First-principles data

| compound | symmetry | theory | result |
|---|---|---|---|
| RhCu26 | Fm-3m | r2SCAN | formation energy from the elements 0.00 eV/atom |
| Ru2Os8B13H | R3m | time-dependent r²SCAN | main EELS peak energy (TDDFT) 28.9 eV |